DFT results

monoclinic Ac3NS3 [C2/m] by hybrid DFT (HSE06) → theoretical min. direct gap 2.70 eV
monoclinic CrTiF5 [C2/c] by r2SCAN+U → density ρ 3.34 g cm⁻³, ΔE vs. competing phases 15 meV/atom
orthorhombic MnGaIr2O5F3 [Pmn2_1] by DFT (r2SCAN) → shear modulus 67 GPa, E-modulus 177 GPa
CuCo2O4 [R3m] by DFT (r2SCAN) → density ρ 6.18 g cm⁻³, ΔE vs. competing phases 45 meV/atom, E_coh 4.67 eV per atom, density of states at the Fermi energy 0.41 per eV per atom
YSI [Pmmn] by r2SCAN+D4 → density ρ 3.95 g cm⁻³, ΔE vs. competing phases -18 meV/atom [lab value: YSI (hexagonal): density 4.03 g/cm³ (X-ray density)]
ilmenite-type ZnGeO3 [R-3] by PBE+U → theoretical minimum direct band gap 3.020 eV
orthorhombic TaW (010) [Imma], 6.8 Å film by EAM (force field) → E_surf 2.27 J m-2
tetragonal NaAg2As2 [I4/mmm] by DFT (r2SCAN) → net magnetization 0.00 Bohr magnetons per atom
Fe7V3O16 [Cm] by r2SCAN+U → average volume per atom 10.7 Å^3/atom
trigonal HfNbCN [P3m1] by SevenNet-l3i5 (machine-learned potential) → frequency of the lowest Γ-point optical mode (negative values denote imaginary frequencies) 152.6 1/cm
BiSbSeTe2, nanosheet, two layers, turned 180°, Te over Se by MACE-MPA-0+D3(BJ) (machine-learned potential) → bilayer E_bind per unit area 0.252 J m-2
KHgSnF6 [P1] by DFT (r2SCAN) → density ρ 4.79 g cm⁻³, ΔE vs. competing phases 57 meV/atom, E_coh 3.60 eV per atom
double perovskite Ba2CoMoO6 by DFT-PBE → density ρ 6.54 g cm⁻³, ΔE vs. competing phases 58 meV/atom, E_coh 5.59 eV per atom, density of states at the Fermi energy 0.41 per eV per atom
rhombohedral Ca4CoO5 [R-3m] by r2SCAN+rVV10 → density ρ 3.93 g cm⁻³, ΔE vs. competing phases 59 meV/atom, E_coh 5.62 eV per atom
cubic PaTiTc2 [Fm-3m] by DFT (r2SCAN) → net magnetization 0.00 Bohr magnetons per atom
trigonal In2GaN3 [P-3m1] by DFT-PBEsol → elastic constant C33 387.1 GPa, elastic constant C44 102.7 GPa, ν (Hill average) 0.288, polycrystalline longitudinal sound velocity 6.213 km s⁻¹, transverse sound velocity v_t of the polycrystalline aggregate 3.387 km s⁻¹, Debye characteristic temperature from elastic data 498.0 K